Calculated properties

PtCdAg<sub>2</sub> (space group P-6m2)
functional: GGA-PBEsol
unit-cell volume (4 atoms): 66.73 Å³

Zr2Se3 (space group Fddd)
functional: r2SCAN+rVV10
unit-cell volume: 1830 Å³
number of formula units Z: 16
volume per atom: 22.87 Å³